With mBEEF, we obtain for a neutral interstitial oxygen atom (O<sub>i</sub>) in Al<sub>2</sub>In<sub>3</sub>Sc<sub>3</sub>N<sub>8</sub> (space group #156) (32-atom cell, from the pure elements) (remark: doubtful: it includes the strain energy of another functional's geometry) a defect formation energy of 0.34 eV. Calculations on a neutral carbon vacancy defect (Vac<sub>C</sub>) in MoTiCN (space group #143) (36-atom cell, from the pure elements) with r2SCAN+SOC (remark: doubtful: it includes the strain energy of another functional's geometry) yield a defect formation energy of -0.25 eV. With LDA, we obtain for a neutral Al vacancy (next to 1 As and 3 P) in InAl3P3As (space group C2) (48-atom cell, from the pure elements) (remark: doubtful: it includes the strain energy of another functional's geometry) a defect formation energy of 3.68 eV. With HSE06, we obtain for a neutral interstitial carbon atom (C<sub>i</sub>) in Al<sub>3</sub>FeBa (space group #221) (35-atom cell, from the pure elements) (remark: doubtful: it includes the strain energy of another functional's geometry) a defect formation energy of 1.71 eV. Calculations on a neutral interstitial hydrogen atom (H<sub>i</sub>) in Nb<sub>2</sub>TaP<sub>3</sub> (space group #8) (48-atom cell, from the pure elements) with PBEsol (remark: doubtful: it relaxed to a cell whose proportions differ from the given one's by over 8%) yield a defect formation energy of -0.28 eV. With r2SCAN, we obtain for the neutral potassium self-interstitial (K<sub>i</sub>) in AlKS<sub>2</sub> (space group #5) (32-atom cell, from the pure elements) a defect formation energy of 0.46 eV. Calculations on a neutral Cu vacancy in Cu2AsO4 (space group I41/amd) (28-atom cell, from the pure elements) with PBEsol yield a defect formation energy of 0.16 eV. With r2SCAN, we obtain for a neutral rubidium vacancy defect (Vac<sub>Rb</sub>) in NdRbP<sub>4</sub>O<sub>12</sub> (space group #15) (Rb-rich) a defect formation energy of 6.14 eV. With r2SCAN, we obtain for a neutral phosphorus-on-antimony antisite defect (P<sub>Sb</sub>) (site 1 of 2) in Ga<sub>2</sub>In<sub>3</sub>P<sub>2</sub>Sb<sub>3</sub> (space group #5) (30-atom cell, from the pure elements) a defect formation energy of -0.15 eV. Calculations on a neutral indium vacancy defect (Vac<sub>In</sub>) in In<sub>3</sub>Rh<sub>2</sub>Er<sub>3</sub> (space group #189) (In-rich) with r2SCAN yield a defect formation energy of 1.85 eV. With PET-OMat-S (machine-learned potential), we obtain for a neutral hafnium vacancy defect (Vac<sub>Hf</sub>) in RuHfSb (space group #216) (24-atom cell, from the pure elements) a defect formation energy of 3.02 eV. Calculations on a neutral tantalum vacancy defect (Vac<sub>Ta</sub>) in Nb<sub>3</sub>TaC<sub>2</sub>N<sub>2</sub> (space group #187) (32-atom cell, from the pure elements) with mBEEF (remark: doubtful: it includes the strain energy of another functional's geometry) yield a defect formation energy of 3.99 eV. With SevenNet-l3i5 (machine-learned potential), we obtain for a neutral indium vacancy defect (Vac<sub>In</sub>) (site 1 of 2) in AlGa<sub>2</sub>In<sub>3</sub>Sb<sub>6</sub> (space group #3) (24-atom cell, from the pure elements) a defect formation energy of 1.12 eV. With PBEsol, we obtain for a neutral interstitial nitrogen atom (N<sub>i</sub>) in Zr<sub>5</sub>Si<sub>2</sub>As (space group #69) (32-atom cell, from the pure elements) a defect formation energy of -2.45 eV. With LDA, we obtain for a neutral tin vacancy defect (Vac<sub>Sn</sub>) (site 1 of 4) in Sn<sub>4</sub>Ge<sub>4</sub>SeTe<sub>7</sub> (space group #1) (32-atom cell, from the pure elements) (remark: doubtful: it includes the strain energy of another functional's geometry) a defect formation energy of 1.31 eV. Calculations on a neutral Ba vacancy (13-fold site) in Ba5Bi2P (space group P-1) (32-atom cell, from the pure elements) with PET-OMat-S (machine-learned potential) yield a defect formation energy of 0.43 eV.